Calculated properties

Calculations on sodium bismuthate (Fd-3m) with r2SCAN meta-GGA yield a volume of the unit cell (80 atoms) of 1238 Å³. With DFT (PBEsol), we obtain for As1 Pd1 (Cmc21) a volume of the unit cell (24 atoms) of 406.8 Å³ and a volume per atom of 16.95 Å³. With DFT-LDA, we obtain for Cl1 Cr2 P1 (P4mm) (remark: doubtful: the cell isn't fully relaxed) a volume of the unit cell of 63.15 Å³ and a number of atoms in the cell of 4. With DFT (PBE), we obtain for Ni1 Pt1 Si1 (F-43m) a volume of the unit cell (Z = 4) of 176.8 Å³. With DFT (PBEsol), we obtain for As1 In2 N1 (P-4m2) a volume of the unit cell of 84.58 Å³, a number of atoms in the cell of 4 and a volume per atom of 21.15 Å³. With r²SCAN+rVV10, we obtain for ordered SnTe0.2Se0.8 (C2/m) a volume of the unit cell (20 atoms) of 554.8 Å³. Calculations on As2 Pb1 S4 (Pnma) with PET-MAD-S 1.6 (machine-learned potential) yield a volume of the unit cell of 668.1 Å³ and a number of atoms in the cell of 28. With MACE-MPA-0 (machine-learned potential), we obtain for N4 Nb1 O4 Ta3 (Cm) a volume of the unit cell of 334.8 Å³, a number of formula units Z of 2 and a volume per atom of 13.95 Å³. Calculations on C11 Mo2 Nb10 (Cm) with r2SCAN meta-GGA yield a volume of the unit cell of 529.5 Å³ and a number of formula units Z of 2. With r2SCAN meta-GGA, we obtain for B16 Ba7 O31 (P1) a volume of the unit cell of 749.5 Å³ and a number of atoms in the cell of 54. Calculations on Ga3 In1 Te4 (P3m1) with SevenNet-0+D3(BJ) (machine-learned potential) yield a volume of the unit cell of 249.5 Å³ and a number of formula units Z of 1. Calculations on Cr4 Mo3 V2 (P-3m1) with r2SCAN meta-GGA yield a volume of the unit cell (9 atoms) of 118.8 Å³.